Within r2SCAN, coulsellite (Na3CaMg3AlF14) (at 300 kelvin) is found to have a median MFP of heat-carrying phonons of 6.4 nm, a median group velocity v_g of the heat carriers of 3.3 km s⁻¹ and a median lifetime of heat-carrying phonons of 1.7 ps.

cubic Co21Ga2B6 (Fm-3m, no. 225) (at 600 kelvin) was studied in r2SCAN, where its median MFP of heat-carrying phonons equals 8.6 nm, its median group velocity v_g of the heat carriers equals 2.8 km s⁻¹ and its median lifetime of heat-carrying phonons equals 3.2 ps.

Within r2SCAN, orthorhombic Cu2ZnSiSe2S2 (Fmm2, no. 42) (at 300 kelvin) is found to have a median MFP of heat-carrying phonons of 140 nm, a median group velocity v_g of the heat carriers of 2.5 km s⁻¹ and a median lifetime of heat-carrying phonons of 46 ps.

DyWB4 (Pbam) (at 600 K) was studied in r2SCAN, where its median MFP of heat-carrying phonons equals 87 nm, its median group velocity v_g of the heat carriers equals 3.9 km s⁻¹ and its median lifetime of heat-carrying phonons equals 22 ps.

Within r2SCAN, cubic ordered Ge0.125Si0.875 (P-43m, no. 215) (at 300 kelvin) is found to have a median MFP of heat-carrying phonons of 330 nm, a median group velocity v_g of the heat carriers of 4.0 km s⁻¹ and a median lifetime of heat-carrying phonons of 86 ps.

Within r2SCAN, brown phase BaNd2CuO5 (at 600 kelvin) is found to have a median MFP of heat-carrying phonons of 6.8 nm, a median group velocity v_g of the heat carriers of 2.6 km s⁻¹ and a median lifetime of heat-carrying phonons of 2.8 ps.

tetragonal Zn2GeSiAs4 (I-4, no. 82) (at 600 kelvin) was studied in r2SCAN, where its median MFP of heat-carrying phonons equals 110 nm, its median group velocity v_g of the heat carriers equals 2.6 km s⁻¹ and its median lifetime of heat-carrying phonons equals 32 ps.

Within r²SCAN+U, trigonal Sr3Fe3SbSi2O14 (P321, no. 150) (at 300 kelvin) is found to have a median MFP of heat-carrying phonons of 1.9 nm, a median group velocity v_g of the heat carriers of 1.9 km s⁻¹ and a median lifetime of heat-carrying phonons of 1.1 ps.

rhombohedral ordered In1.5Al0.5O3 (R-3, no. 148) (at 300 kelvin) was studied in r2SCAN, where its median MFP of heat-carrying phonons equals 130 nm, its median group velocity v_g of the heat carriers equals 3.3 km s⁻¹ and its median lifetime of heat-carrying phonons equals 33 ps.

YScOSe2 (P4/nmm) (at 600 K) was studied in r2SCAN, where its median MFP of heat-carrying phonons equals 5.1 nm, its median group velocity v_g of the heat carriers equals 2.7 km s⁻¹ and its median lifetime of heat-carrying phonons equals 2.3 ps.

monoclinic CsScGeS3 (P2_1/m, no. 11) (at 300 kelvin) was studied in r²SCAN+rVV10, where its median MFP of heat-carrying phonons equals 11 nm, its median group velocity v_g of the heat carriers equals 2.0 km s⁻¹ and its median lifetime of heat-carrying phonons equals 7.2 ps.

Within r2SCAN, hexagonal PrCd3P3 (P6_3/mmc, no. 194) (at 300 kelvin) is found to have a median MFP of heat-carrying phonons of 15 nm, a median group velocity v_g of the heat carriers of 2.0 km s⁻¹ and a median lifetime of heat-carrying phonons of 7.0 ps.

Within r2SCAN, trigonal SrPdTeO6 (P312, no. 149) (at 300 kelvin) is found to have a median MFP of heat-carrying phonons of 33 nm, a median group velocity v_g of the heat carriers of 2.7 km s⁻¹ and a median lifetime of heat-carrying phonons of 13 ps.

hexagonal Y2AgAuO4 (P-6m2, no. 187) (at 600 kelvin) was studied in r2SCAN, where its median MFP of heat-carrying phonons equals 19 nm, its median group velocity v_g of the heat carriers equals 2.8 km s⁻¹ and its median lifetime of heat-carrying phonons equals 8.0 ps.

hexagonal Ce3AgGeS7 (P6_3, no. 173) (at 300 kelvin) was studied in r2SCAN, where its median MFP of heat-carrying phonons equals 25 nm, its median group velocity v_g of the heat carriers equals 2.3 km s⁻¹ and its median lifetime of heat-carrying phonons equals 13 ps.

tetragonal Cd2GeSiAs4 (I-4, no. 82) (at 600 kelvin) was studied in r²SCAN+rVV10, where its median MFP of heat-carrying phonons equals 91 nm, its median group velocity v_g of the heat carriers equals 2.2 km s⁻¹ and its median lifetime of heat-carrying phonons equals 36 ps.

Within r2SCAN, cubic Nd2Pt2O7 (Fd-3m, no. 227) (at 600 kelvin) is found to have a median MFP of heat-carrying phonons of 68 nm, a median group velocity v_g of the heat carriers of 2.9 km s⁻¹ and a median lifetime of heat-carrying phonons of 24 ps.

Within r²SCAN+rVV10, anti-PbCl2-type dicesium sulfide (at 300 kelvin) is found to have a median MFP of heat-carrying phonons of 6.0 nm, a median group velocity v_g of the heat carriers of 1.2 km s⁻¹ and a median lifetime of heat-carrying phonons of 5.0 ps.

Within r2SCAN, tetragonal Zn2GeS4 (I-42m, no. 121) (at 300 kelvin) is found to have a median MFP of heat-carrying phonons of 160 nm, a median group velocity v_g of the heat carriers of 2.7 km s⁻¹ and a median lifetime of heat-carrying phonons of 50 ps.

tetragonal HfZr2Ni4Sb4 (I-42m, no. 121) (at 600 kelvin) was studied in r2SCAN, where its median MFP of heat-carrying phonons equals 32 nm, its median group velocity v_g of the heat carriers equals 2.7 km s⁻¹ and its median lifetime of heat-carrying phonons equals 11 ps.

cubic TiMnRhSi (F-43m, no. 216) (at 600 kelvin) was studied in r2SCAN, where its median MFP of heat-carrying phonons equals 15 nm, its median group velocity v_g of the heat carriers equals 3.1 km s⁻¹ and its median lifetime of heat-carrying phonons equals 5.6 ps.

Within r2SCAN, orthorhombic dirhodium trioxide (Pbcn, no. 60) (at 600 kelvin) is found to have a median MFP of heat-carrying phonons of 46 nm, a median group velocity v_g of the heat carriers of 3.7 km s⁻¹ and a median lifetime of heat-carrying phonons of 11 ps.

chalcopyrite-type silver iron disulfide (at 300 kelvin) was studied in r2SCAN, where its median MFP of heat-carrying phonons equals 33 nm, its median group velocity v_g of the heat carriers equals 1.6 km s⁻¹ and its median lifetime of heat-carrying phonons equals 18 ps.

Within r2SCAN, Zr3Ni3Sb4 (I-43d) (at 600 K) is found to have a median MFP of heat-carrying phonons of 14 nm, a median group velocity v_g of the heat carriers of 2.6 km s⁻¹ and a median lifetime of heat-carrying phonons of 4.8 ps.